Simulation summary

| formula | symmetry | functional | calculated band-gap energy [eV] |
|---|---|---|---|
| ordered In0.5Al0.5Sb | #122 | HSEsol | 1.38 |